At the r2SCANh level, SrTa2O6 (space group P4/mmm) shows a volume of the unit cell (Z = 1) of 122.4 Å³.
At the GFN1-xTB (tight binding) level, SiGe7 (space group Pmm2) shows a volume of the unit cell of 384.2 Å³ and a number of atoms in the cell of 16.
At the LDA level, CaBi₂ZrO₆ (space group R3̄) shows a volume of the unit cell (hexagonal axes, 30 atoms) of 438.6 Å³ and a volume per atom of 14.62 Å³.
At the r²SCAN level, CaLaPdAu (space group F-43m) shows a volume of the unit cell of 387.7 Å³, a number of formula units Z of 4 and a volume per atom of 24.23 Å³.